Computed values

Crystal	Space group	Case	Method	Remark	Result
Zn₅SeS₄	I-4m2	-	HSE06	-	computed least direct gap 3.11 eV; computed band gap with spin-orbit coupling 3.03 eV
BaRuZn₃	Pm-3m	-	r2SCAN	-	colour CIELAB (L*) 66; colour CIELAB (a*) -5; colour CIELAB (b*) 17; colour CIELAB (C*) 18
EuMgPd	Pnma	-	r2SCAN	-	states at the Fermi level 0.59 per eV per atom
RbCaUI₆	P-31c	-	r2SCAN+U	-	volume 50.2 Å³/atom
Sn₂Ge₂SeSTe₂	Pc	superlattice period 2 + 2	MACE-MPA-0 (machine-learned potential)	-	shear modulus (Hill average) 14.05 GPa; Young's modulus (Hill average) 36.60 GPa; Poisson's ratio (Hill average) 0.303; longitudinal speed of sound in a polycrystal 2.991 km/s; transverse speed of sound in a polycrystal 1.592 km/s; elastic Debye temperature 174.3 K
WMn₂	P6₃/mmc	-	PBEsol+DMFT at 600 K with a fixed double counting, paramagnetic	-	paramagnet's gap by DMFT 0.0 eV; mass enhancement by DMFT 1.55; electronic heat capacity coefficient γ by DMFT, per formula unit 13.4 mJ/(mol K²); largest instantaneous local moment along one axis by DMFT 2.16 μB; lasting local moment by DMFT 0.67 μB
ZnBeS₂	Cm	bands: hse06, direction: fastest, kelvin: 300, field: 100, length: 50, mass: 0.23, alpha: 1.16	ensemble Monte Carlo (on r2SCAN's valleys corrected by HSE06, with an input set by hand)	with an input chosen by hand	electron mobility along the field by Monte Carlo 260 cm²/(V s)
Cu(NH₃)₂Br	C2/c	(1 1 0)-oriented surface, 2 H termination above Br, from the bulk band edges	r2SCAN+rVV10	-	surface ionization energy 4.62 eV
La₃Pt₂Cu₄	C2/m	-	r2SCAN	-	absorption of a small sphere in water (400 to 700 nm) 18 μm²/μm³; absorption of a small sphere in water (700 to 1350 nm) 6.5 μm²/μm³
Co₃Ga	Fm-3m	-	r2SCAN	-	highest mode slope 2.7 cm-1/GPa; highest mode Gruneisen parameter 1.98; least Gruneisen parameter of modes from 50 cm-1 1.98; bulk modulus 183 GPa
Zr₆Pt₇Al₁₆	Fm-3m	-	r2SCAN	-	states at Fermi level with spin-orbit coupling 0.29 per eV per atom; cohesive energy with spin-orbit coupling 5.38 eV/atom
TmAcWO₆	P312	Nb on the W site	r2SCAN with HSE06 band edges	-	unpaired electrons (charge +1) 0.00; unpaired electrons (charge 0) 1; unpaired electrons (charge -1) 0.00
NbMoRh₂Al₄	P-4m2	-	PET-OMat-S (machine-learned potential)	-	formation energy -0.40 eV/atom
YOBr	P4/nmm	-	r2SCAN+rVV10	-	energy above hull 0.0 meV/atom; cohesive energy 6.16 eV/atom; density 5.08 g/cm³
β-(AlₓGa₁₋ₓ)₂O₃ (x = 0.625)/β-(AlₓGa₁₋ₓ)₂O₃ (x = 0.125) heterostructure, pseudomorphic on β-Al₁.₂₅Ga₀.₇₅O₃(001)	-	-	a dielectric-dependent hybrid + SOC	this method failed a lab check: barrier for holes	hole barrier from the first layer into the second -0.173 eV
CaMg₅(CO₃)(PO₄)₃(OH)	P-1	-	HSE06	-	computed band gap 7.19 eV